DFT results

[r2SCAN] Zn3WN4 in Pmn21: specific heat at 300 K = 0.348 J/(g K)
[r2SCAN] Al5C3N in P63mc, No. 186: specific heat at 300 K = 0.802 J/(g K)
[r2SCAN+rVV10] γ-InSe in R3m: specific heat at 300 K = 0.248 J/(g K)
[r2SCAN+U] lutetium nickelate perovskite in P21/c, No. 14: specific heat at 300 K = 0.350 J/(g K)
[r2SCAN] ordered Mg0.5Hg0.5SiAs2 in I-4, No. 82: specific heat at 300 K = 0.311 J/(g K)
[r2SCAN+rVV10] WBi6O12 in R-3, No. 148: specific heat at 300 K = 0.246 J/(g K)
[r2SCAN] α-Ga4GeO8 in C2/m: specific heat at 300 K = 0.492 J/(g K)
[r2SCAN] Ga2(SeO4)3 (gallium selenate) in R-3, No. 148: specific heat at 300 K = 0.536 J/(g K)